First-principles data

| compound | symmetry | method | result |
|---|---|---|---|
| LaAu2Ga2 | P4/nmm | r²SCAN | formation energy relative to the convex hull 0.0 meV atom⁻¹; atomisation energy per atom 4.05 eV per atom; Fermi-level density of states 0.54 per eV per atom; unrenormalized Sommerfeld coefficient γ_0 6.35 mJ/(mol K²); calculated density 10.72 g/cm3; formation energy E_f calculated with spin–orbit coupling (SOC) -0.786 eV per atom |
| tetragonal intermetallic Hf2CoRh | P4/mmm, tetragonal | r²SCAN | formation energy relative to the convex hull 38 meV atom⁻¹; atomisation energy per atom 6.36 eV per atom; Fermi-level density of states 0.54 per eV per atom; unrenormalized Sommerfeld coefficient γ_0 5.12 mJ/(mol K²); calculated density 12.9 g/cm3; formation energy E_f calculated with spin–orbit coupling (SOC) -0.650 eV per atom |
| monoclinic NiRh2Te4 (nickel rhodium telluride) | C2/m, monoclinic | r²SCAN | formation energy relative to the convex hull 55 meV atom⁻¹; atomisation energy per atom 3.88 eV per atom; Fermi-level density of states 0.31 per eV per atom; unrenormalized Sommerfeld coefficient γ_0 5.11 mJ/(mol K²); calculated density 8.48 g/cm3; formation energy E_f calculated with spin–orbit coupling (SOC) -0.354 eV per atom |
| hexagonal CaZnGe (calcium zinc germanide) | P-6m2, hexagonal | r²SCAN | formation energy relative to the convex hull 19 meV atom⁻¹; atomisation energy per atom 3.08 eV per atom; Fermi-level density of states 0.27 per eV per atom; unrenormalized Sommerfeld coefficient γ_0 1.95 mJ/(mol K²); calculated density 4.52 g/cm3 |
| monoclinic Au2ZnSb (gold zinc antimonide) | C2/m, monoclinic | r²SCAN | formation energy relative to the convex hull 109 meV atom⁻¹; atomisation energy per atom 2.75 eV per atom; Fermi-level density of states 0.35 per eV per atom; unrenormalized Sommerfeld coefficient γ_0 3.28 mJ/(mol K²); calculated density 12.22 g/cm3; formation energy E_f calculated with spin–orbit coupling (SOC) -0.037 eV per atom |
| hexagonal CaLaNi6Pd2B2 | P6/mmm, hexagonal | r²SCAN | formation energy relative to the convex hull 0.0 meV atom⁻¹; atomisation energy per atom 5.03 eV per atom; Fermi-level density of states 0.24 per eV per atom; unrenormalized Sommerfeld coefficient γ_0 6.8 mJ/(mol K²); calculated density 7.92 g/cm3 |
| orthorhombic intermetallic V3Ru | Immm, orthorhombic | r²SCAN | formation energy relative to the convex hull 0.0 meV atom⁻¹; atomisation energy per atom 5.42 eV per atom; Fermi-level density of states 0.62 per eV per atom; unrenormalized Sommerfeld coefficient γ_0 5.88 mJ/(mol K²); calculated density 8.01 g/cm3 |
| hexagonal intermetallic Hf2In | P6_3/mmc, hexagonal | r²SCAN | formation energy relative to the convex hull 45 meV atom⁻¹; atomisation energy per atom 5.22 eV per atom; Fermi-level density of states 1.02 per eV per atom; unrenormalized Sommerfeld coefficient γ_0 7.20 mJ/(mol K²); calculated density 12.11 g/cm3; formation energy E_f calculated with spin–orbit coupling (SOC) -0.176 eV per atom |